DFT results

With r²SCAN, we obtain for C6H2K2N2O4 in Pnma a r2SCAN gap without the coupling of 2.63 eV. With r²SCAN, we obtain for Sr2NF in Fd-3m a r2SCAN gap without the coupling of 1.75 eV. Calculations on NaSrGaP2 in C2/m with r²SCAN yield a r2SCAN gap without the coupling of 0.87 eV. With r²SCAN, we obtain for Sr6Pd5O15 in C2 a r2SCAN gap without the coupling of 1.26 eV.